Simulation summary

Formula & Symmetry & System & experimental value & Theory & Remark & Result \\
\hline
InCsP$_2$O$_7$ & No. 14 & - & - & r2SCAN meta-GGA & - & heat capacity at 50 K and constant volume 46 J/(mol K); heat capacity at 100 K and constant volume 91 J/(mol K); heat capacity at 200 K and constant volume 150 J/(mol K); heat capacity at 298 K and constant volume 185 J/(mol K); heat capacity at 600 K and constant volume 239 J/(mol K); heat capacity at 1000 K and constant volume 260 J/(mol K) \\
CoLa$_2$Ge$_2$ & No. 12 & - & - & r2SCAN meta-GGA & - & distance to the convex hull 64 meV per atom; atomization energy per atom 4.77 eV/atom; DOS at E$_F$ 0.18 per eV per atom; band-structure Sommerfeld coefficient γ$_{band}$ 2.10 mJ/(mol K²); mass density 6.75 g/cm3 \\
A15 AlMo$_3$ & - & - & linear thermal expansion coefficient 8 10⁻⁶/K (approximate) & PET-OMAD-S (machine-learned potential) & - & average linear CTE at 300 K 6.075 ×10⁻⁶ K⁻¹; Grüneisen constant γ at 300 K 1.662; heat capacity C$_p$ at 300 K 90.12 J/(mol K); 298.15 K entropy 99.56 J/(mol K) \\
ScSn2NbO6 & Amm2 & - & - & r2SCAN meta-GGA & - & lowest Γ-point phonon frequency excluding acoustic modes (imaginary reported as negative) 67.86 1/cm; average linear CTE at 300 K 5.599 ×10⁻⁶ K⁻¹; Grüneisen constant γ at 300 K 0.651; heat capacity C$_p$ at 300 K 202.0 J/(mol K); 298.15 K entropy 233.1 J/(mol K) \\
LaB$_2$O$_4$F & No. 61 & - & - & r2SCAN meta-GGA & - & phonon entropy at 50 K 11.2 J/(mol K); phonon entropy at 100 K 40.0 J/(mol K); phonon entropy at 200 K 96.0 J/(mol K); phonon entropy at 298 K 141.6 J/(mol K); phonon entropy at 600 K 244.8 J/(mol K); phonon entropy at 1000 K 335.2 J/(mol K) \\
La2YAu2 & P4/mbm & - & - & r2SCAN meta-GGA & - & distance to the convex hull 38 meV per atom; atomization energy per atom 4.49 eV/atom; DOS at E$_F$ 1.01 per eV per atom; band-structure Sommerfeld coefficient γ$_{band}$ 11.95 mJ/(mol K²); mass density 8.95 g/cm3; E$_{form}$ (SOC) -0.753 eV/atom \\
Ga$_2$Ru$_3$La & No. 191 & - & - & r2SCAN meta-GGA & - & distance to the convex hull 59 meV per atom; atomization energy per atom 5.12 eV/atom; DOS at E$_F$ 0.70 per eV per atom; band-structure Sommerfeld coefficient γ$_{band}$ 9.96 mJ/(mol K²); mass density 9.12 g/cm3 \\
Sn4WO11 & P-1 & - & - & r²SCAN, harmonic & - & ratio of upper to lower edge energy of the lowest-energy phonon gap with the r2SCAN meta-GGA (taken as 1 if gapless) 1.01; phonon zero-point energy computed with the r2SCAN functional 73.1 meV per atom; r2SCAN phonon entropy S$_{ph}$(298 K) 282 J/(mol K) \\
Sr3CoMn2O9 & C2/m & - & - & r²SCAN+U & - & distance to the convex hull 49 meV per atom; DOS at E$_F$ 0.25 per eV per atom; band-structure Sommerfeld coefficient γ$_{band}$ 8.8 mJ/(mol K²); mass density 5.62 g/cm3 \\
Pt$_2$NbLi & No. 123 & - & - & PBEsol+DMFT & - & Sommerfeld coefficient γ 6.244 mJ/(mol K²) \\
FeZn$_2$SbO$_6$ & No. 146 & - & - & r²SCAN+U & - & heat capacity at 50 K and constant volume 26 J/(mol K); heat capacity at 100 K and constant volume 78 J/(mol K); heat capacity at 200 K and constant volume 153 J/(mol K); heat capacity at 298 K and constant volume 192 J/(mol K); heat capacity at 600 K and constant volume 232 J/(mol K); heat capacity at 1000 K and constant volume 243 J/(mol K) \\
GaTa$_2$Zr & No. 63 & - & - & r2SCAN meta-GGA & - & distance to the convex hull 45 meV per atom; atomization energy per atom 6.43 eV/atom; DOS at E$_F$ 0.85 per eV per atom; band-structure Sommerfeld coefficient γ$_{band}$ 7.96 mJ/(mol K²); mass density 11.57 g/cm3; E$_{form}$ (SOC) -0.322 eV/atom \\
pyrite-type OsSe$_2$ & - & - & - & PET-OMAD-S (machine-learned potential) & - & average linear CTE at 300 K 7.880 ×10⁻⁶ K⁻¹; Grüneisen constant γ at 300 K 1.708; heat capacity C$_p$ at 300 K 70.32 J/(mol K); 298.15 K entropy 88.23 J/(mol K) \\
LaFe2B2 & I4/mmm & - & - & r2SCAN meta-GGA & - & distance to the convex hull 70 meV per atom; atomization energy per atom 5.37 eV/atom; DOS at E$_F$ 0.45 per eV per atom; band-structure Sommerfeld coefficient γ$_{band}$ 5.35 mJ/(mol K²); mass density 6.61 g/cm3 \\
C14 Be$_2$Fe & - & double counting: fixed, bands: r2scan, kelvin: 600 & Be2Fe (P63/mmc): Sommerfeld coefficient 4.32 mJ/(mol K²) & r²SCAN+DMFT at 600 K with a fixed double counting & - & smaller of the magnetic-ion shares of the valence and conduction band edge states in DMFT, taken as 0 when no gap exists or a wide band sets it 0.00 %; electronic heat capacity coefficient by DMFT 18.3 mJ/(mol K²) \\
RuBi$_2$CaO$_8$ & No. 10 & - & - & r2SCAN meta-GGA & - & phonon entropy at 50 K 23 J/(mol K); phonon entropy at 100 K 74 J/(mol K); phonon entropy at 200 K 181 J/(mol K); phonon entropy at 298 K 270 J/(mol K); phonon entropy at 600 K 456 J/(mol K); phonon entropy at 1000 K 602 J/(mol K) \\
Pt$_{12}$RhSb$_3$ & No. 123 & - & - & r2SCAN meta-GGA & - & distance to the convex hull 100 meV per atom; atomization energy per atom 5.18 eV/atom; DOS at E$_F$ 0.64 per eV per atom; band-structure Sommerfeld coefficient γ$_{band}$ 24.2 mJ/(mol K²); mass density 17.85 g/cm3; E$_{form}$ (SOC) -0.072 eV/atom \\
perovskite CoNaF$_3$ & - & - & - & r²SCAN+U & - & heat capacity at 50 K and constant volume 20.0 J/(mol K); heat capacity at 100 K and constant volume 56.5 J/(mol K); heat capacity at 200 K and constant volume 95.5 J/(mol K); heat capacity at 298 K and constant volume 109.5 J/(mol K); heat capacity at 600 K and constant volume 120.5 J/(mol K); heat capacity at 1000 K and constant volume 123.0 J/(mol K) \\
GaPdV$_6$ & No. 200 & - & - & r2SCAN meta-GGA & - & distance to the convex hull 21 meV per atom; atomization energy per atom 4.57 eV/atom; DOS at E$_F$ 1.02 per eV per atom; band-structure Sommerfeld coefficient γ$_{band}$ 19.28 mJ/(mol K²); mass density 7.26 g/cm3 \\
VZrB$_4$ & No. 191 & (1,1) superlattice & - & PBEsol+DMFT & - & Sommerfeld coefficient γ 5.064 mJ/(mol K²) \\
CaFeNiSi2 & I-4m2 & -2% biaxial strain in the (001) plane & - & PBEsol+DMFT & - & Sommerfeld coefficient γ 6.105 mJ/(mol K²) \\
YC$_2$ & No. 12 & - & - & r2SCAN meta-GGA & - & heat capacity at 50 K and constant volume 6.9 J/(mol K); heat capacity at 100 K and constant volume 21.6 J/(mol K); heat capacity at 200 K and constant volume 42.6 J/(mol K); heat capacity at 298 K and constant volume 52.8 J/(mol K); heat capacity at 600 K and constant volume 65.4 J/(mol K); heat capacity at 1000 K and constant volume 70.5 J/(mol K) \\
Ta2V3CN4 & P3m1 & - & - & PBEsol+DMFT & - & Sommerfeld coefficient γ 10.87 mJ/(mol K²) \\
a-Se$_{0.68}$As$_{0.24}$Te$_{0.08}$ & - & - & - & r²SCAN+rVV10 & a learned potential made the glass & phonon entropy at 300 K 5.28 k_B per atom; ZPE 24.4 meV per atom \\